Computed values

LaY7O12 (C2/c) was studied in HSE06 (on a learned potential's structures, which DFT didn't relax again where its forces were small, with any size correction from that potential's own relaxations, and in HSE06's lattice) (remark: here with no correction for the supercell's size), where its HSE06 migration energy for three-dimensional vacancy-mediated O diffusion equals 1.15 eV.